Calculated properties

Crystal  Space group  Theory  Magnetization M [μB/atom]
monoclinic Tl3ReO5 (thallium rhenium oxide)  P2_1  r2SCAN  0.00